Within WC, Heusler-type Mn$_3$Si (remark: doubtful) is found to have a total spin moment of 1.09 μB per formula unit. rhombohedral Zr$_{10}$C$_5$As$_6$ (R-3m) was studied in r²SCAN, where its magnetic moment equals 0.00 μB/formula unit. Within TASK, rhombohedral Ti$_3$VO$_6$ (R3) is found to have a net moment of 1.0 μB/formula unit. Within r²SCAN, orthorhombic ZrNbSi$_3$Se (Cmcm) is found to have a net magnetic moment of 0.00 μB/formula unit. hexagonal BiTaSe$_2$ (P-6m2) was studied in r²SCAN+rVV10, where its total spin moment equals 0.00 μB per formula unit. Within PBEsol+SOC, orthorhombic HfZr$_2$VN$_4$ (Pmmm) (remark: doubtful) is found to have a magnetic moment of 0.00 μB per formula unit. Within r²SCAN, trigonal Hf$_6$N (P-31c) is found to have a total spin moment per formula unit of 0.00 μB. tetragonal CsCu$_2$F$_6$ (I4$_1$/amd) was studied in GGA-PBE, where its total spin moment equals 0.00 μB/formula unit. Within GGA-PBEsol, monoclinic Gd2O3 (C2/m) (remark: other calculations of this phase find no net moment) is found to have a net magnetic moment per formula unit of 14.0 μB. orthorhombic BaRh$_2$Ga$_2$ (Fddd) was studied in r²SCAN, where its net magnetic moment equals 0.00 μB per formula unit. Within r²SCAN, tetragonal Na$_2$SrAs$_2$ (I4/mmm) is found to have a magnetic moment of 0.00 μB per formula unit. Within optB86b-vdW, monoclinic BiGe$_3$Te$_4$ (Pm) is found to have a net moment of 0.00 μB per formula unit. Within r²SCAN, cubic Li$_2$CdGe (Fm-3m) is found to have a net moment of 0.00 μB per formula unit. orthorhombic Li$_2$NiF$_4$ (Cmmm) was studied in r²SCAN+U (remark: the magnetic order is undecided), where its total spin moment equals 0.00 μB per formula unit. Within r²SCAN+rVV10, triclinic C$_{20}$H$_{40}$CoN$_4$O$_{12}$ (P-1) is found to have a net magnetic moment per formula unit of 3.00 μB. Within r²SCAN, orthorhombic Hg$_2$SeS (Cmmm) is found to have a net magnetic moment per formula unit of 0.00 μB. Within r²SCANh, cubic Ca$_6$SnO$_8$ (Fm-3m) is found to have a net moment per formula unit of 0.00 μB. Within r²SCAN+rVV10, orthorhombic Ca$_2$PbO$_4$ (Pbam) is found to have a magnetic moment per formula unit of 0.00 μB. cubic Mg$_2$RuZn (Fm-3m) was studied in r²SCAN, where its net magnetic moment equals 0.00 μB per formula unit. monoclinic Ge(SeO$_3$)$_2$ (P2$_1$/c) was studied in HSE06+D3, where its magnetic moment per formula unit equals 0.00 μB. Within r²SCAN, monoclinic Zn$_3$SnO$_2$N$_2$ (Pm) is found to have a total magnetic moment of 0.00 μB per formula unit. orthorhombic TaVPt$_4$Ni$_2$ (C222) was studied in r²SCAN (remark: another spin order may be lower), where its net magnetic moment equals 0.80 μB per formula unit. Within GGA-PBEsol, orthorhombic Fe$_5$CoPd$_6$ (Immm) (remark: another spin order may be lower) is found to have a total magnetic moment of 18.53 μB per formula unit. orthorhombic In$_2$WN$_4$ (Imma) was studied in r²SCAN, where its total spin moment per formula unit equals 0.00 μB. orthorhombic La$_2$Mg$_3$Sn$_4$ (Cmce) was studied in r²SCAN, where its magnetic moment equals 0.00 μB per formula unit. Within GGA-PBE, rhombohedral SrSn$_2$As$_2$ (R-3m) is found to have a net magnetic moment of 0.00 μB per formula unit. MgV3N (Pm-3m) was studied in r²SCAN (remark: another spin order may be lower), where its net moment equals 2.63 μB per formula unit. tetragonal CoNiPt$_2$ (P4/mmm) was studied in r²SCAN, where its total magnetic moment equals 3.73 μB/formula unit. Within GGA-PBE, orthorhombic Y$_3$Ni$_2$In (Amm2) is found to have a total spin moment of 0.00 μB/formula unit. Within HSE, trigonal Pt$_7$Ni$_2$ (P-31m) (remark: other calculations of this phase find no net moment) is found to have a total magnetic moment per formula unit of 4.70 μB. Within B3LYP, orthorhombic Ti$_3$SnO$_8$ (Immm) is found to have a total spin moment per formula unit of 0.00 μB. MoV3S4Se4 (P3m1) was studied in rev-vdW-DF2, where its net magnetic moment equals 0.2 μB/formula unit.